Calculated properties

When Mo4 O15 Y2 (space group P2_1/c) is calculated with r²SCAN, the energy required to separate the solid into free neutral atoms is 6.08 eV atom⁻¹.
We ran r²SCAN on rock-salt TiC and found that its energy required to separate the solid into free neutral atoms is 7.12 eV atom⁻¹. Experiment gives it a cohesive energy of 7.1 eV per atom (cubic, atomization energy from thermochemical data at 298 K).
We ran r²SCAN on Heusler Ni2HfAl (space group Fm-3m) and found that its energy required to separate the solid into free neutral atoms is 5.45 eV atom⁻¹.